Simulation summary

ZnCd2Hg3Te6 [P3m1]
functional: GGA-PBEsol
formation energy per atom: -0.26 eV atom⁻¹

KGaH4 [Pnma]
functional: r²SCAN
potassium electric field gradient (Vzz): -0.54 ×10²¹ V/m²
asymmetry parameter η of the K EFG tensor: 0.40
size of the K NMR quadrupolar coupling CQ: 0.788 MHz
highest zero-field quadrupole resonance frequency of the K nuclei: 0.404 MHz
gallium electric field gradient (Vzz): -1.73 ×10²¹ V/m²
asymmetry parameter η of the Ga EFG tensor: 0.40

trigonal Y₃Zr₂N₄ (yttrium zirconium nitride) [P-3m1]
functional: r²SCAN
atomic volume: 15.2 A^3/atom

hexagonal Y-Au-In compound YAuIn [P6₃/mmc]
functional: r²SCAN
yttrium 4d density of states at the Fermi energy per eV per yttrium atom: 0.67
gold 5d density of states at the Fermi energy per eV per gold atom: 0.088
indium 5s density of states at the Fermi energy per eV per indium atom: 0.057
indium 5p density of states at the Fermi energy per eV per indium atom: 0.38